At the DFT (r2SCAN) level, GaGe2Ni2 [Pmmn, no. 59] shows an unscreened intraband plasma energy of 5.07 eV, a minimum unscreened plasma energy over polarizations of 3.78 eV, a lowest plasmon energy ħω_pl of 18.01 eV, a LSPR quality factor −ε′/ε″ (λ = 633 nm) of 0.13, an αs (opaque sample) of 38 % and a fraction of daylight transmitted by a 10-nm-thick film of 20 %.
According to r2SCAN+rVV10, La3S2Sb [Immm, no. 71] has an unscreened intraband plasma energy of 4.31 eV, a minimum unscreened plasma energy over polarizations of 3.96 eV, a lowest plasmon energy ħω_pl of 1.50 eV, a width of the transparent window on the high-energy side of the plasmon of 0.00 eV, an αs (opaque sample) of 56 % and a fraction of daylight transmitted by a 10-nm-thick film of 62 %.
According to DFT (r2SCAN), Ca3Mg [Pm-3m, no. 221] has an unscreened intraband plasma energy of 3.94 eV, a lowest plasmon energy ħω_pl of 9.01 eV, a LSPR quality factor −ε′/ε″ (λ = 633 nm) of 2.1, an αs (opaque sample) of 25 %, a fraction of daylight transmitted by a 10-nm-thick film of 61 % and a mean imaginary part of the interband dielectric function from 800 to 2500 nm of 29.
At the DFT (r2SCAN) level, NbRh2 [Pnma, no. 62] shows an unscreened intraband plasma energy of 3.60 eV, a minimum unscreened plasma energy over polarizations of 2.31 eV, a lowest plasmon energy ħω_pl of 10.04 eV, an αs (opaque sample) of 37 %, a fraction of daylight transmitted by a 10-nm-thick film of 12 % and a width of the energy range where the principal components of Re ε differ in sign of 0.00 eV.
At the DFT (r2SCAN) level, AmCuOTe [P4/nmm, no. 129] shows an unscreened intraband plasma energy of 1.50 eV, a minimum unscreened plasma energy over polarizations of 0.57 eV, a lowest plasmon energy ħω_pl of 14.58 eV, an αs (opaque sample) of 72 %, a fraction of daylight transmitted by a 10-nm-thick film of 78 % and a width of the energy range where the principal components of Re ε differ in sign of 0.10 eV.
According to DFT (r2SCAN), GaMg2 [P-62c, no. 190] has an unscreened intraband plasma energy of 4.21 eV, a minimum unscreened plasma energy over polarizations of 3.58 eV, a lowest plasmon energy ħω_pl of 13.04 eV, a LSPR quality factor −ε′/ε″ (λ = 633 nm) of 0.46, an αs (opaque sample) of 26 % and a fraction of daylight transmitted by a 10-nm-thick film of 9 %.
At the DFT (r2SCAN) level, HfNiZr [Fmmm, no. 69] shows an unscreened intraband plasma energy of 2.68 eV, a minimum unscreened plasma energy over polarizations of 2.61 eV, a lowest plasmon energy ħω_pl of 16.60 eV, a LSPR quality factor −ε′/ε″ (λ = 633 nm) of 0.37, an αs (opaque sample) of 34 % and a fraction of daylight transmitted by a 10-nm-thick film of 22 %.
At the DFT (r2SCAN) level, Hf4ZnP [I422] shows an unscreened intraband plasma energy of 3.05 eV, a minimum unscreened plasma energy over polarizations of 2.83 eV, a lowest plasmon energy ħω_pl of 18.51 eV, an αs (opaque sample) of 46 %, a fraction of daylight transmitted by a 10-nm-thick film of 31 % and a width of the energy range where the principal components of Re ε differ in sign of 0.00 eV.
At the DFT (r2SCAN) level, ScSi2Y3 [Immm, no. 71] shows an unscreened intraband plasma energy of 2.44 eV, a minimum unscreened plasma energy over polarizations of 1.73 eV, a lowest plasmon energy ħω_pl of 14.18 eV, an αs (opaque sample) of 53 %, a fraction of daylight transmitted by a 10-nm-thick film of 29 % and a width of the energy range where the principal components of Re ε differ in sign of 0.00 eV.
At the DFT (r2SCAN) level, CuPd3Zr8 [P4/mmm, no. 123] shows an unscreened intraband plasma energy of 3.80 eV, a minimum unscreened plasma energy over polarizations of 2.96 eV, a lowest plasmon energy ħω_pl of 12.86 eV, a LSPR quality factor −ε′/ε″ (λ = 633 nm) of 0.18, an αs (opaque sample) of 38 % and a fraction of daylight transmitted by a 10-nm-thick film of 18 %.
At the DFT (r2SCAN) level, AsGaPd3 [Pmc21, no. 26] shows an unscreened intraband plasma energy of 4.10 eV, a minimum unscreened plasma energy over polarizations of 3.12 eV, a LSPR quality factor −ε′/ε″ (λ = 633 nm) of 0.21, an αs (opaque sample) of 38 %, a fraction of daylight transmitted by a 10-nm-thick film of 25 % and a width of the energy range where the principal components of Re ε differ in sign of 0.00 eV.
At the DFT (r2SCAN) level, V4Ru5Cu [P4/mmm] shows an unscreened intraband plasma energy of 3.70 eV, a minimum unscreened plasma energy over polarizations of 2.28 eV, a lowest plasmon energy ħω_pl of 11.03 eV, an αs (opaque sample) of 36 %, a fraction of daylight transmitted by a 10-nm-thick film of 8 % and a width of the energy range where the principal components of Re ε differ in sign of 0.00 eV.
According to DFT (r2SCAN), ILa5Sn3 [P63/mcm, no. 193] has an unscreened intraband plasma energy of 1.39 eV, a minimum unscreened plasma energy over polarizations of 1.12 eV, a lowest plasmon energy ħω_pl of 8.18 eV, an αs (opaque sample) of 54 %, a fraction of daylight transmitted by a 10-nm-thick film of 28 % and a width of the energy range where the principal components of Re ε differ in sign of 0.00 eV.
According to DFT (r2SCAN), B6TaV4 [Cmmm, no. 65] has an unscreened intraband plasma energy of 4.24 eV, a minimum unscreened plasma energy over polarizations of 3.87 eV, an αs (opaque sample) of 42 %, a fraction of daylight transmitted by a 10-nm-thick film of 24 %, a width of the energy range where the principal components of Re ε differ in sign of 0.00 eV and a mean imaginary part of the interband dielectric function from 800 to 2500 nm of 39.
At the DFT (r2SCAN) level, AsLaNi [P63/mmc, no. 194] shows an unscreened intraband plasma energy of 2.46 eV, a minimum unscreened plasma energy over polarizations of 1.66 eV, a lowest plasmon energy ħω_pl of 14.21 eV, an αs (opaque sample) of 55 %, a fraction of daylight transmitted by a 10-nm-thick film of 31 % and a width of the energy range where the principal components of Re ε differ in sign of 0.14 eV.
According to DFT (r2SCAN), Au4Zn3Zr [R-3m, no. 166] has an unscreened intraband plasma energy of 5.56 eV, a minimum unscreened plasma energy over polarizations of 5.37 eV, a lowest plasmon energy ħω_pl of 12.18 eV, a LSPR quality factor −ε′/ε″ (λ = 633 nm) of 0.53, an αs (opaque sample) of 32 % and a fraction of daylight transmitted by a 10-nm-thick film of 29 %.